Compound & Symmetry & Theory & Remark & Result \\
\hline
trigonal KHf$_{2}$SbS$_{6}$ & P$\bar{3}$1m & r2SCAN+rVV10 & - & unit-cell volume 274.2 Å³; number of formula units Z 1 \\
tetragonal Cs$_{2}$CaH$_{2}$Cl$_{2}$ & P4/mmm & PBE+D3(BJ) & - & unit-cell volume 213.5 Å³; number of formula units Z 1 \\
tetragonal GePbCSn & P$\bar{4}$m2 & DFT-PBE & - & unit-cell volume 193.4 Å³; number of formula units Z 2; volume per atom 24.18 Å³ \\
orthorhombic TiSe$_{5}$ & Cmcm & r2SCAN+rVV10 & - & unit-cell volume (Z = 4) 584.8 Å³; volume per atom 24.37 Å³ \\
orthorhombic ordered CsBaCl$_{1.5}$I$_{1.5}$ & Pmmm & PET-OMAD-S+D3(BJ) (machine-learned potential) & - & unit-cell volume 480.7 Å³; number of atoms in the cell 10 \\
orthorhombic Mg$_{2}$TlSn$_{2}$As$_{5}$ & C222$_{1}$ & r2SCAN+rVV10 & - & unit-cell volume (Z = 4) 1109 Å³ \\
monoclinic Sn$_{2}$CdO$_{2}$Cl$_{2}$ & C2/m & r2SCAN+rVV10 & - & unit-cell volume (14 atoms) 294.8 Å³; volume per atom 21.06 Å³ \\
orthorhombic InSe & Pnnm & WC & doubtful: it relaxed to a cell whose proportions differ from the given one's by over 8% & unit-cell volume (8 atoms) 206.2 Å³ \\
tetragonal ordered GeS$_{0.5}$Se$_{0.5}$ & P4/mmm & revTPSS & - & unit-cell volume 82.18 Å³; number of atoms in the cell 4 \\
rhombohedral TiTa$_{2}$Be$_{9}$ & R$\bar{3}$m & DFT-r2SCAN & - & unit-cell volume (hexagonal axes, Z = 3) 375.5 Å³; volume per atom 10.43 Å³ \\
cubic Au$_{3}$Sn & Fm$\bar{3}$m & BEEF-vdW & - & unit-cell volume 329.5 Å³; number of formula units Z 4 \\
orthorhombic WO(P$_{2}$O$_{7}$) & Pnma & r2SCAN+rVV10 & - & unit-cell volume (Z = 4) 560.6 Å³; volume per atom 12.74 Å³ \\
orthorhombic KH$_{2}$SI & Pmma & DFT-HSE06 & - & unit-cell volume 313.3 Å³; number of formula units Z 2 \\
ζ-Fe2N-type V$_{2}$C & - & DFT (LDA) & - & unit-cell volume (Z = 4) 124.4 Å³; volume per atom 10.37 Å³ \\
cubic ScNi$_{2}$Cd & Fm$\bar{3}$m & DFT-r2SCAN & - & unit-cell volume 239.6 Å³; number of formula units Z 4 \\
orthorhombic CaCu$_{6}$Ga$_{6}$ & Immm & DFT-r2SCAN & - & unit-cell volume 373.9 Å³; number of formula units Z 2; volume per atom 14.38 Å³ \\